With SevenNet-l3i5 (machine-learned potential), we obtain for MoCoSi4 in No. 123 a unit cell volume (Z = 1) of 86.16 Å³.
Calculations on Y2MgSn2 in No. 71 with r2SCAN meta-GGA yield a unit cell volume (10 atoms) of 265.7 Å³ and a volume per atom of 26.57 Å³.
Calculations on TiV2S7 in P-1 with HSE06+D3 yield a unit cell volume (40 atoms) of 688.4 Å³.
With DFT-LDA, we obtain for GeSe in No. 216 a unit cell volume (8 atoms) of 234.0 Å³.
With r2SCAN+rVV10+SOC, we obtain for Ti3TaIr2 in No. 65 a unit cell volume of 183.0 Å³, a number of formula units Z of 2 and a volume per atom of 15.25 Å³.
Calculations on BS in No. 12 with rev-vdW-DF2 yield a unit cell volume of 337.2 Å³ and a number of formula units Z of 12.
Calculations on Ge3Si in No. 115 with r2SCAN meta-GGA yield a unit cell volume of 88.19 Å³ and a number of formula units Z of 1.
With r2SCAN meta-GGA, we obtain for Cr4Si3 in C2/m a unit cell volume (Z = 22) of 1896 Å³.